First-principles data

Pa₉SrO₂₀ (space group #2) by r2SCAN → theoretical band gap Eg of the nonmetallic spin channel 4.43 eV
Mn₃NaBr₈ (space group #12) by r²SCAN+U+rVV10 → theoretical band gap Eg of the nonmetallic spin channel 3.79 eV
Fr2AuO2 (space group I4/mmm) by r²SCAN+rVV10 → theoretical band gap Eg of the nonmetallic spin channel 2.72 eV
ZnP₃O₉ (space group #9) by r2SCAN → theoretical band gap Eg of the nonmetallic spin channel 6.36 eV